crystal	space group	system	theory	remark	result
orthorhombic ZnTiO3	Imma, #74	-	r²SCAN	-	cell volume per atom 11.1 A^3/atom
tetragonal Pd6NiBi	P4/mmm, #123	+1% uniaxial strain along [001]	GGA-PBEsol	doubtful	E_MCA (positive: easy axis, negative: easy plane) -0.057 meV atom⁻¹